Computed values

DFT (r2SCAN) predicts that Mo2Ga2C (P63/mmc) has a share of sunlight that a flat surface absorbs of 46 %, a plasmonic quality −ε1/ε2 at 532 nm of 0.00, a reflectance at 532 nm of 53 %, a transmittance of daylight through a film 10 nm thick of 17 % and a contrast of the reflectance between polarisations at 532 nm of 3 points. DFT-PBEsol gives Mo (Im-3m) (at 2.5 GPa) an elastic constant C44 of 109.2 GPa, a Poisson's ratio (Hill average) of 0.308, a longitudinal speed of sound in a polycrystal of 6.641 km/s, a transverse speed of sound in a polycrystal of 3.497 km/s and an elastic Debye temperature of 470.4 K. In experiments on Mo (Im-3m) at ambient pressure, the longitudinal speed of sound is 6250 m/s (298 K) and the Debye temperature is 450 K (calorimetric, low-temperature limit). In experiments on Mo (bcc, Im-3m) at ambient pressure, the C44 is 108.9 GPa (298 K), the Poisson's ratio is 0.321 (293 K) and the transverse speed of sound is 3497 m/s (polycrystal). DFT (r2SCAN) predicts that ThRh<sub>2</sub> (P6<sub>3</sub>/mmc, #194) has a formation energy of -0.8 eV per atom. GFN1-xTB (tight binding) gives WMoS<sub>3</sub>Se (Cm, #8) (ε<sub>biax</sub> = -0.75% in the (100) plane) (remark: doubtful: it relaxed to a cell whose proportions differ from the given one's by over 8%) a hole mass (harmonic mean over directions) of 0.848 m_e, an energy relative to the unstrained cell of 1.262 meV/atom and a mean in-plane stress, positive in tension of -1.562 GPa.